Compound & Space group & Case & Theory & Remark & Result \\
\hline
Sr2Bi2O2Te3 & C2/m & at 300 K & r²SCAN+rVV10 & - & median mean free path (MFP) of heat-conducting phonons 13 nm; median group velocity v_g of the heat carriers 1.5 km s⁻¹; median lifetime of heat-carrying phonons 9.3 ps \\
Y6AsS5 & C2/m & - & r²SCAN & - & average net Bader charge per Y atom 1.75 e; average net Bader charge per As atom -2.00 e; average net Bader charge per S atom -1.70 e \\
cerium boride (CeB4) & P4/mbm & (221) surface & GGA-PBEsol & - & surface energy per unit area 2.20 J m-2 \\
AlB3N4 & Pm & - & r²SCAN+rVV10 & - & volume per atom 7.5 A^3/atom \\
Cu2MgSiTeSe3 & Cm & - & HSE06 + spin-orbit coupling & - & intrinsic carrier density at 900 K 8.1e+14 cm⁻³ \\
calcium tantalum tungsten nitride (Ca2TaWN5) & Cmc2_1 & - & HSE & - & calculated electronic band gap 2.59 eV \\
Zn2Mn(PO4)2 & P-1 & - & HSE & - & calculated electronic band gap 4.32 eV \\
MgZrAg intermetallic & - & (110) slab, about 12 Å thick (on the ordered crystal's own axes) & SCAN+rVV10 & - & E_vac − E_F 4.11 eV \\
BiSb3Te6 & R3m & - & r²SCAN+rVV10 & - & ΔH_f -0.17 eV per atom \\
BaSr2Ir intermetallic & Cmcm & 193Ir Mössbauer effect & r²SCAN+rVV10 & - & iridium isomer shift referenced to metallic iridium 2.24 mm/s \\
PbTiO3/K0.5Ag0.5Ta0.5Sb0.5O3 on GdScO3(001) & - & - & a dielectric-dependent hybrid + spin-orbit coupling & this method failed a lab check: barrier for electrons & band offset CBM(K0.5Ag0.5Ta0.5Sb0.5O3) − CBM(PbTiO3) 1.159 eV \\
C3H4KN7O & P2_1 & - & r²SCAN+rVV10 & - & distance to the convex hull 187 meV atom⁻¹; cohesive energy 4.62 eV per atom; mass density 1.90 g cm⁻³ \\
Ca2AlGe2 & C2/m & - & r²SCAN & - & G 28.8 GPa; Young's modulus E 72.7 GPa; Poisson's ratio ν 0.26; mass density 3.64 g cm⁻³; bulk modulus −V(∂P/∂V) 49.7 GPa; A_U 0.81 \\
calcium manganese tungsten oxide (Ca3Mn2WO9) & P2_1/c & - & r²SCAN+U & - & distance to the convex hull 21 meV atom⁻¹; mass density 5.40 g cm⁻³ \\
CeP2Se6 & P4_2/m & - & r²SCAN+rVV10 & - & distance to the convex hull 0.0 meV atom⁻¹; cohesive energy 3.78 eV per atom; mass density 4.42 g cm⁻³ \\
HfZrCTe & P6_3mc & - & r²SCAN & - & worst-axis resistivity scaling figure of merit ρ_0 × λ 38.4 ×10⁻¹⁶ Ω m² \\
potassium barium arsenide (KBaAs) & P6_3/mmc & - & evGW@r²SCAN & - & calculated electronic band gap 1.53 eV \\
Sm2O2Te(103) with a molybdenum(110) overlayer & - & - & r²SCAN+rVV10 & this method failed a lab check: work of separation & W_sep 1.86 J m-2 \\
V2W6CN7 & P3m1 & P substituting for N (site 7 of 7), 4.76% P & GGA-PBEsol & - & near-Fermi-level density of states (DOS, window half-width ≈ 0.4 eV) 0.428 states/eV per atom \\
Mg3PdAu intermetallic & Cmcm & - & r²SCAN & - & mean Mg Bader volume 6.5 Å³; mean Pd Bader volume 32.4 Å³; mean Au Bader volume 35.4 Å³ \\
C8H8BF2LiN2O4 & P2_1/m & p-type transport & HSE06 + spin-orbit coupling & The holes are so heavy that they may hop rather than move in bands, which the calculation assumes & S (600 K, doping 1e+18 cm⁻³) 771 μV/K; S (600 K, doping 1e+19 cm⁻³) 572 μV/K; S (600 K, doping 1e+20 cm⁻³) 373 μV/K; S (600 K, doping 1e+21 cm⁻³) 166 μV/K \\
Ca3Ga4Al7 & C2/m & - & r²SCAN & - & 4s orbital population per Ga atom (occupied states) 1.1; centre of gravity of the occupied Ga 4s states with respect to the Fermi energy -6.87 eV; 4p orbital population per Ga atom (occupied states) 2.6; centre of gravity of the occupied Ga 4p states with respect to the Fermi energy -3.20 eV; 3p orbital population per Al atom (occupied states) 2.2; centre of gravity of the occupied Al 3p states with respect to the Fermi energy -3.68 eV \\
potassium lithium uranium selenide (K2Li2USe4) & C2/m & - & r²SCAN+rVV10 & - & depth of the opposite-spin VBM below the overall VBM 1.35 eV; absolute difference between majority- and minority-spin CBM energies 0.88 eV \\
TiPdPb intermetallic & F-43m & aluminum atom occupying a lead lattice site (Al_Pb), 1 in 8 & GGA-PBEsol & - & calculated ε(lowest unoccupied) − ε(highest occupied) 0.000 eV \\
CoNi3Pd intermetallic & P2_1/m & - & r²SCAN & - & worst-axis resistivity scaling figure of merit ρ_0 × λ 12.0 ×10⁻¹⁶ Ω m²; transport spin polarization P_t 66 % \\
HfRh5In4 & P4/mmm & - & r²SCAN & - & color coordinate L* 73; CIELAB a* 0.00; b* 4; CIELAB chroma C* 4 \\
cerium protactinium nitride (CePa4N5) & R-3m & - & r²SCAN & - & cohesive energy 7.13 eV per atom; mass density 12.3 g cm⁻³; E_form (SOC) -1.803 eV per atom \\
barium silver niobium selenide (BaAgNbSe4) & P2_1/m & - & r²SCAN+rVV10 & - & volume per atom 28.6 A^3/atom \\
thallium magnesium neptunium chloride (TlMgNpCl6) & P-31c & - & HSE & - & calculated electronic band gap 3.84 eV \\
FeRh5 intermetallic & Cmmm & - & r²SCAN & - & G 134 GPa; Young's modulus E 341 GPa; Poisson's ratio ν 0.28; mass density 11.7 g cm⁻³; bulk modulus −V(∂P/∂V) 255 GPa; A_U 0.51 \\
SrScPd2Al intermetallic & I-4m2 & - & r²SCAN & - & volume-normalized absorption cross section of a small nanosphere in water (400–700 nm) 23 μm²/μm³; volume-normalized absorption cross section of a small nanosphere in water (700–1350 nm) 7.1 μm²/μm³ \\
barium calcium sulfide (Ba3CaS4) & Cmmm & at 300 K & r²SCAN+rVV10 & - & frequency ω at which the normalized cumulative κ_L reaches 50% 37 1/cm; frequency ω at which the normalized cumulative κ_L reaches 90% 96 1/cm \\